First-principles data

BaYAgTe3 (#12) by r2SCAN+rVV10 → splitting of the top two valence bands 0.16 eV
AcFePoO6 (#163) by r2SCAN+U → Néel transition temperature 3.1 K, magnetic ordering temperature in the mean-field approximation 6.7 K, Curie–Weiss temperature -15 K, total magnon bandwidth W_mag 1.1 meV, largest spin-wave velocity 0.78 km s⁻¹, min. magnon speed 0.06 km s⁻¹